Simulation summary

Task: estimate the r²SCAN+rVV10 result for monoclinic BaSnS₂ in P2₁/c, #14.
Answer: density 4.74 g/cm³, energy relative to competing phases 37 meV atom⁻¹ and E_coh 4.45 eV atom⁻¹
When it is measured, the density is 4.6298 g/cm³ (monoclinic, from X-ray cell).

Task: estimate the DFT-PBEsol result for LaYNb2O8 in C2.
Answer: density 5.854 g/cm³, average nearest-neighbor distance ⟨d_NN⟩ 1.963 Å, a-axis length 7.112 Å, unit-cell edge length b 11.15 Å, lattice constant c 5.107 Å and lattice parameter β (conventional cell) 130.6 °

Q: What does DFT-r2SCAN give for monoclinic Tl₂Ti₂O₅ in C2/m, #12?
A: The density is 6.65 g/cm³, the energy relative to competing phases is 38 meV atom⁻¹ and the E_coh is 5.54 eV atom⁻¹.

Q: What does DFT-r2SCAN give for trigonal K₂ReF₆ (potassium hexafluororhenate(IV)) in P3̄m1, #164?
A: The density is 4.68 g/cm³, the energy relative to competing phases is -51 meV atom⁻¹ and the E_coh is 4.39 eV atom⁻¹.

Q: What does DFT-r2SCAN give for cubic FeOsSi₂ in Fm3̄m, #225?
A: The density is 10.81 g/cm³, the energy relative to competing phases is 116 meV atom⁻¹, the E_coh is 5.79 eV atom⁻¹ and the density of states at the Fermi level is 0.10 per eV per atom.

Q: What does DFT-PBE give for tetragonal Cs₄CrS₄ in P4̄2₁c, #114?
A: The density is 3.41 g/cm³, the energy relative to competing phases is -51 meV atom⁻¹ and the E_coh is 3.15 eV atom⁻¹.

Q: What does DFT-PBEsol give for tetragonal CaMgCu₂Ge₂ in P4/nmm, #129?
A: The density is 5.23 g/cm³ and the density of states at the Fermi level is 0.42 per eV per atom.

Q: What does DFT-r2SCAN give for LaCrOTe in P4/nmm?
A: The density is 6.46 g/cm³ and the E_coh is 5.21 eV atom⁻¹.

Q: What does DFT-r2SCAN give for cubic NaCu₃Fe₄O₁₂ in Im3̄, #204?
A: The density is 5.67 g/cm³, the energy relative to competing phases is -10 meV atom⁻¹, the E_coh is 4.53 eV atom⁻¹ and the density of states at the Fermi level is 0.19 per eV per atom.

Q: What does DFT-r2SCAN give for orthorhombic InIrS₃ in Fddd, #70 (non-spin-polarized)?
A: The density is 6.63 g/cm³ and the E_coh is 4.26 eV atom⁻¹.

Task: estimate the DFT-PBE result for LiCu2Al in Fm-3m.
Answer: density 5.22 g/cm³, energy relative to competing phases -27 meV atom⁻¹, E_coh 3.25 eV atom⁻¹ and density of states at the Fermi level 0.28 per eV per atom

Task: estimate the r²SCAN+rVV10 result for monoclinic Na₂Sn₃O₇ in C2/m, #12.
Answer: density 5.10 g/cm³, energy relative to competing phases 108 meV atom⁻¹ and E_coh 4.58 eV atom⁻¹

Q: What does DFT-PBE give for cubic MnFeCoNi in F4̄3m, #216?
A: The density is 7.97 g/cm³, the energy relative to competing phases is 119 meV atom⁻¹, the E_coh is 4.64 eV atom⁻¹ and the density of states at the Fermi level is 1.17 per eV per atom.

Q: What does DFT-PBE give for Nb2SnSb3 in Fmm2?
A: The density is 8.29 g/cm³, the energy relative to competing phases is 32 meV atom⁻¹, the E_coh is 4.41 eV atom⁻¹ and the density of states at the Fermi level is 0.64 per eV per atom.

Q: What does DFT-r2SCAN give for Cu2AlBS4 in Pmn21?
A: The density is 3.77 g/cm³, the energy relative to competing phases is 28 meV atom⁻¹ and the E_coh is 4.35 eV atom⁻¹.

Task: estimate the r²SCAN+rVV10 result for trigonal AsTeCl in P3m1, #156.
Answer: density 4.93 g/cm³ and E_coh 2.70 eV atom⁻¹